1. GeP2 (germanium diphosphide) (space group Pa-3, #205): optB88-vdW unit cell volume (12 atoms) 229.4 Å³
2. α-KHF2 (space group I4/mcm): optB88-vdW unit cell volume (16 atoms) 213.3 Å³
3. Ce2 Na1 Te4 Tl1 (space group P2/m, #10): r2SCAN+rVV10 unit cell volume (Z = 1) 283.4 Å³, volume per atom 35.43 Å³
4. Cu4 Si1 (space group I4/m, #87): LDA unit cell volume 110.8 Å³, number of atoms in the cell 10
5. O4 Sn1 Zr1 (space group Pmm2, #25): PBEsol unit cell volume (24 atoms) 300.5 Å³
6. Al2 Ba1 Hf1 O6 (space group P4/mmm, #123): revTPSS unit cell volume (Z = 1) 104.3 Å³, volume per atom 10.43 Å³
7. B2 F10 Li1 Na3 (space group C2/m, #12): PBEsol unit cell volume (32 atoms) 408.2 Å³
8. MnPtO3 (space group R-3): r2SCAN+U unit cell volume (hexagonal axes, 30 atoms) 343.5 Å³
9. C1 Cr3 Ge1 (space group Cmcm, #63): r2SCAN unit cell volume (Z = 4) 236.0 Å³
10. N1 Ti3 (space group R-3c, #167): r2SCAN+SOC unit cell volume (hexagonal axes, 24 atoms) 330.2 Å³, volume per atom 13.76 Å³
11. Cr8 Mo1 Nb2 V1 (space group P-4m2, #115): PBEsol unit cell volume 155.5 Å³, number of formula units Z 1, volume per atom 12.96 Å³
12. ZrSiO4 (zirconium orthosilicate) (space group I4_1/amd, #141): LAK unit cell volume (24 atoms) 266.6 Å³, volume per atom 11.11 Å³
13. Cs2HgCl4 (caesium tetrachloromercurate) (space group I4/mmm, #139): HSE06 unit cell volume (14 atoms) 503.7 Å³, volume per atom 35.98 Å³
14. Ag1 C2 Li1 O6 (space group P-1, #2): r2SCAN+D4 unit cell volume 100.6 Å³, number of atoms in the cell 10
15. C6H4F4Br2P2 (space group P-1, #2): PET-MAD-S 1.6+D3(BJ) (machine-learned potential) unit cell volume (18 atoms) 285.3 Å³, volume per atom 15.85 Å³
16. ordered Sc0.5In0.5N (space group P4mm, #99): r2SCAN unit cell volume (12 atoms) 144.3 Å³